DFT results

[r2SCAN] ErAlGe [Cmcm]: nearest neighbours (Al–Ge) = 2.70 Å, nearest neighbours (Er–Ge) = 2.90 Å
[r2SCAN] Ta2Mo [P4/mmm]: nearest neighbours (Ta–Mo) = 2.76 Å, nearest neighbours (Ta–Ta) = 2.88 Å
[r2SCAN] purple gold (Al₂Au): nearest neighbours (Au–Al) = 2.60 Å
[r2SCAN] AuCaSb [P6₃/mmc]: nearest neighbours (Au–Sb) = 2.69 Å, nearest neighbours (Ca–Au) = 3.38 Å